Computed values

crystal; space group; functional; result
AuSb; P6_3/mmc; LAK; unit cell volume (Z = 2) 102.2 Å³
Bi4Te3S3; R3m; r2SCAN+rVV10; "unit cell volume (hexagonal axes) 909.6 Å³; number of atoms in the cell 30"
HfTa2N2; R-3m; r²SCAN; "unit cell volume (hexagonal axes, 15 atoms) 193.5 Å³; volume per atom 12.90 Å³"
Ti2PbSrO6; I-42m; GGA-PBEsol; unit cell volume (Z = 2) 238.7 Å³
Pb7SnIr2; Cm; r²SCAN; "unit cell volume 527.4 Å³; number of atoms in the cell 20"
B2S3; P3_121; GGA-PBEsol; unit cell volume (Z = 3) 261.7 Å³
Cu3Be2Zn; P4/mmm; r²SCAN; "unit cell volume (Z = 1) 63.12 Å³; volume per atom 10.52 Å³"
AlGaTaSc; Pmm2; MACE-MPA-0 (machine-learned potential); unit cell volume (Z = 1) 69.11 Å³
WTi2Si6; C222; PET-MAD-S 1.6 (machine-learned potential); "unit cell volume 244.3 Å³; number of atoms in the cell 18"
W2ZnMgO8; P2; LDA; unit cell volume (12 atoms) 127.1 Å³
Li5AsO5; C2/m; HSE06; "unit cell volume 189.6 Å³; number of atoms in the cell 22"
Ga2MgSb2; R-3m; MACE-MPA-0 (machine-learned potential); "unit cell volume (hexagonal axes) 406.2 Å³; number of atoms in the cell 15; volume per atom 27.08 Å³"
PtMgLiSb; F-43m; TM; "unit cell volume 265.9 Å³; number of atoms in the cell 16"
OsGaLi4O6; C2; r²SCAN; unit cell volume (24 atoms) 214.6 Å³
Zn2MgTe3; Cc; r2SCAN+rVV10; unit cell volume (Z = 4) 715.7 Å³
ZnBaO2; P3_121; SevenNet-0 (machine-learned potential); "unit cell volume 210.9 Å³; number of formula units Z 3"
CoCsB3F12; Cm; PBE+U; "unit cell volume 524.3 Å³; number of atoms in the cell 34"
CuCdGaTe3; Cm; GAM; "unit cell volume (12 atoms) 395.4 Å³; volume per atom 32.95 Å³"
NaHSe; P2_1/m; GGA-PBEsol; "unit cell volume 112.7 Å³; number of atoms in the cell 6; volume per atom 18.79 Å³"
Co4Rh; I4/m; r²SCAN; "unit cell volume 117.1 Å³; number of atoms in the cell 10"
VCdO3; Cmcm; GGA-PBEsol; "unit cell volume 319.8 Å³; number of formula units Z 4"
Cu2InGaO4; P-3m1; HSE06; unit cell volume (8 atoms) 98.80 Å³
Cr3Si-type SnMo3; -; r²SCAN; "unit cell volume (Z = 2) 132.6 Å³; volume per atom 16.57 Å³"
SrGeO3; Pm-3m; LDA; unit cell volume (Z = 1) 53.30 Å³